[r2SCAN+D3(BJ)] ScTeBr (C2/m): unit cell volume = 419.4 Å³, number of atoms in the cell = 12
[rVV10] Li2WO3(TeO3) (P2_1/c): unit cell volume (40 atoms) = 497.6 Å³
[GGA-PBE] TaNb3Se6 (Pm): unit cell volume = 206.4 Å³, number of formula units Z = 1
[r²SCAN] KTa4BTe4 (Ima2): unit cell volume = 1083 Å³, number of formula units Z = 4
[r²SCAN] Ta2NbSnC2 (P6_3/mmc): unit cell volume (Z = 2) = 169.6 Å³
[GGA-PBEsol] Pb3SnSe4 (P4/mmm): unit cell volume = 222.9 Å³, number of atoms in the cell = 8
[LAK] MgTaAu2 (P4/mmm): unit cell volume (4 atoms) = 72.00 Å³, volume per atom = 18.00 Å³
[r2SCAN+rVV10] La5Sn2N2 (P4/mmm): unit cell volume = 250.9 Å³, number of formula units Z = 1
[r²SCAN] Zr2VSi (I4/mmm): unit cell volume = 324.0 Å³, number of formula units Z = 4
[HSE] sodium trifluorocuprate (NaCuF3) (Pnma): unit cell volume (Z = 4) = 240.6 Å³
[GGA-PBEsol] Hf6NiAs2 (P-62m): unit cell volume = 164.5 Å³, number of atoms in the cell = 9
[optB88-vdW] CoAl2Ni (Cm): unit cell volume = 97.54 Å³, number of formula units Z = 2, volume per atom = 12.19 Å³